Within DFT (r2SCAN), Pt2CoZr6 (space group Amm2, no. 38) is found to have a stiffness coefficient c11 of 166 GPa, a stiffness coefficient c12 of 103 GPa, a stiffness coefficient c13 of 118 GPa, a stiffness coefficient c22 of 183 GPa, a stiffness coefficient c23 of 109 GPa and a stiffness coefficient c33 of 193 GPa. Within r²SCAN+rVV10, AuCo2Te4 (space group C2/m, no. 12) is found to have an incompressibility of 78 GPa. Interstitial Fe in monoclinic ZrO2 (space group P21/c) (in the growth that favours it most) was studied in r²SCAN with HSE06 band edges (remark: further charges may be stable), where its formation energy at the VBM for charge state +4 equals -6.41 eV, its formation energy at the VBM for charge state +3 equals -5.76 eV, its formation energy at the VBM for charge state +2 equals -3.59 eV, its formation energy at the VBM for charge state +1 equals -0.30 eV, its formation energy at the VBM for charge state 0 equals 3.79 eV and its formation energy at the VBM for charge state -1 equals 8.21 eV. CuHgAlTe3 (space group Cm) was studied in MACE-MPA-0 (machine-learned potential), where its ΔE_f equals -0.30 eV/atom. Mg2Zn2Si3As6S (space group P1) was studied in r²SCANh (remark: without LO-TO splitting), where its highest-frequency Γ mode without LO–TO splitting equals 411 1/cm. Within DFT (r2SCAN), MoAl2O6 (space group P4_2/mnm, no. 136) is found to have a relative change in cell parameter a (%) for a relative volume change of 1% of 0.38 and a % change in c per 1% change in cell volume of 0.24. Within optB86b-vdW, titanite-type CaSi2O5 (space group C2/c, no. 15) is found to have a C33 of 357 GPa, a C44 of 21.2 GPa and a C66 of 88.4 GPa. the NbC (100)–monolayer InSe interface was studied in r²SCAN+rVV10 with HSE06 band edges (remark: this method failed a lab check: a barrier's change between two contacts, against spectra), where its Φ_Bn equals -0.0138 eV and its Φ_Bp equals 2.43 eV. CaPu4O12 (space group C2/m) was studied in r²SCAN+U, where its O-site μ_spin magnitude (incl. SOC) equals 0.11 μ_B and its net spin magnetic moment including spin–orbit interaction equals 9.48 μB per formula unit. Within DFT (r2SCAN), TlZnNd (space group P6_3/mmc, no. 194) is found to have a Tl 6p PDOS per atom integrated over occupied states of 2.8 and a band center ε_6p − E_F of occupied Tl states of -1.87 eV. AuIr2RhLa6 (space group R3, no. 146) was studied in DFT (r2SCAN), where its La-5d N(E_F) per eV per La atom equals 0.68, its La-4f N(E_F) per eV per La atom equals 0.067, its Rh-4d N(E_F) per eV per Rh atom equals 0.12, its Ir-5d N(E_F) per eV per Ir atom equals 0.13 and its Au-5d N(E_F) per eV per Au atom equals 0.035. Within MACE-MPA-0 (machine-learned potential), LuAsO4 (space group P4/nbm, no. 125) is found to have a ΔE_f of -2.49 eV/atom.